MnAl2Sn (P1) by r2SCAN -> unit-cell volume 1576 Å³, number of formula units Z 20, volume per atom 19.70 Å³
CrSBr (Pmmn) by rev-vdW-DF2 -> unit-cell volume 132.3 Å³, number of formula units Z 2
NiIrSi (F-43m) by r2SCAN -> unit-cell volume (12 atoms) 161.2 Å³
rhombohedral BiI$_{3}$ by PBE+D3(BJ) -> unit-cell volume (hexagonal axes) 1012 Å³, number of atoms in the cell 24